hybrid DFT (HSE06) run on SiSe₂ (space group P6₃22) finished: lowest optical phonon at the zone centre (negative if imaginary) = -139.4 cm⁻¹
DFT (PBEsol) run on SrAuSb (space group P-6m2) finished: lowest optical phonon at the zone centre (negative if imaginary) = 22.64 cm⁻¹
DFT (PBEsol) run on Sc₃AlN₄ (space group Pm3̄m), -1.5% uniaxial strain along [001] finished: lowest optical phonon at the zone centre (negative if imaginary) = -72.74 cm⁻¹
rVV10 run on LiS₈ (space group P1̄), at 1.5 GPa finished: lowest optical phonon at the zone centre (negative if imaginary) = 38.96 cm⁻¹
DFT (r2SCAN) run on CSi3 (space group P-6m2), +1.5% biaxial strain in the (0001) plane finished: lowest optical phonon at the zone centre (negative if imaginary) = 92.99 cm⁻¹
hybrid DFT (HSE06) run on LiRh₂Mg (space group Fm3̄m) finished: lowest optical phonon at the zone centre (negative if imaginary) = 138.9 cm⁻¹
DFT (r2SCAN) run on RbO₂Cl (space group Cmcm), on the lattice of CsO2Cl finished: lowest optical phonon at the zone centre (negative if imaginary) = 12.25 cm⁻¹, mean electronic relative permittivity = 2.256, long-wavelength refractive index (mean over directions) = 1.502
DFT (PBEsol) run on K₂AcScSe₄ (space group P2/m), on the lattice of K2AcYSe4 finished: lowest optical phonon at the zone centre (negative if imaginary) = 58.49 cm⁻¹, mean electronic relative permittivity = 5.811, long-wavelength refractive index (mean over directions) = 2.411
hybrid DFT (HSE06) run on Fe₂Si (space group P3̄m1) (remark: doubtful: the cells may be in different spin or electronic states, so their differences needn't come from the stated change) finished: lowest optical phonon at the zone centre (negative if imaginary) = 102.0 cm⁻¹
DFT (PBEsol) run on CsAuSe₃ (space group C2/c), +3.6% shear strain between [001] and [010] finished: lowest optical phonon at the zone centre (negative if imaginary) = 22.57 cm⁻¹
MACE-MPA-0 (machine-learned potential) run on Au₂CuSbSe₄ (space group I4̄2m), at 0.5 GPa finished: lowest optical phonon at the zone centre (negative if imaginary) = 14.67 cm⁻¹
hybrid DFT (HSE06) run on YScCu2Ga2 (space group P-3m1) finished: lowest optical phonon at the zone centre (negative if imaginary) = 88.17 cm⁻¹
DFT (PBEsol) run on HgGa₄Sb₄Te (space group R3m) finished: lowest optical phonon at the zone centre (negative if imaginary) = 20.86 cm⁻¹
PET-OMat-S (machine-learned potential) run on HfTi₂Ag₃ (space group P4/mmm) finished: lowest optical phonon at the zone centre (negative if imaginary) = 64.64 cm⁻¹
DFT (r2SCAN) run on Ba₃OS₂ (space group P3̄m1), +1.6% uniaxial strain along [1-100] finished: lowest optical phonon at the zone centre (negative if imaginary) = 50.23 cm⁻¹
MACE-MPA-0 (machine-learned potential) run on Pb4GeSn3 (space group Amm2) finished: lowest optical phonon at the zone centre (negative if imaginary) = 14.23 cm⁻¹